DFT results

Within N12-SX, Sr₂As (I4/mmm, no. 139) is found to have a unit cell volume of 393.9 Å³ and a number of atoms in the cell of 12.